Simulation summary

We ran r2SCAN on RbCdB3O6 (C2/c) and found that its C11 is 98.3 GPa, its C12 is 47.7 GPa, its C13 is 29.3 GPa, its C22 is 91.9 GPa, its C23 is 25.2 GPa and its C33 is 49.1 GPa.
We ran r2SCAN+U and HSE06 on Ca2AlVO5 (Cm) and found that its C11 is 258 GPa, its C12 is 84.5 GPa, its C13 is 107 GPa, its C22 is 235 GPa, its C23 is 89.6 GPa and its C33 is 252 GPa.
When NiSc6Br10 (P-1) is calculated with r2SCAN+rVV10, the C44 is 18.7 GPa, the C55 is 18.3 GPa, the C66 is 19.6 GPa, the C14 is -0.2 GPa, the C15 is -1.7 GPa and the C16 is -2.0 GPa.
We ran r2SCAN on Sm2Ru3Sn5 (I-43m) and found that its C11 is 176 GPa, its C12 is 86.7 GPa and its C44 is 37.4 GPa.
When Ca2RhGe2 (C2/m) is calculated with r2SCAN, the C44 is 48.8 GPa, the C55 is 43.1 GPa, the C66 is 46.9 GPa, the C15 is -9.7 GPa, the C25 is 7.2 GPa and the C35 is -1.6 GPa.
When Hf2ZrNbN4 (P2/m) is calculated with r2SCAN, the C46 is 60.8 GPa.
When AuGeAs (C2) is calculated with r2SCAN, the C11 is 79.9 GPa, the C12 is 52.7 GPa, the C13 is 67.9 GPa, the C22 is 208 GPa, the C23 is 65.1 GPa and the C33 is 152 GPa.
When Ti5V (Amm2) is calculated with r2SCAN, the C44 is 54.2 GPa, the C55 is 33.2 GPa and the C66 is 52.5 GPa.
When La8Ir5Pd (I-4) is calculated with r2SCAN, the C11 is 108 GPa, the C12 is 46.3 GPa, the C13 is 48.4 GPa, the C33 is 111 GPa, the C44 is 14.1 GPa and the C66 is 11.7 GPa.
When Sc4Mg3Bi (C2/m) is calculated with r2SCAN, the C44 is 29.7 GPa, the C55 is 25.1 GPa, the C66 is 48.6 GPa, the C15 is -19.0 GPa, the C25 is 9.2 GPa and the C35 is 12.4 GPa.
When NiCr2Se4 (C2/m) is calculated with r2SCAN, the C46 is 3.3 GPa.
When Ta2RuPtSn2 (I-42d) is calculated with r2SCAN, the C11 is 274 GPa, the C12 is 138 GPa, the C13 is 138 GPa, the C33 is 275 GPa, the C44 is 81.6 GPa and the C66 is 80.4 GPa.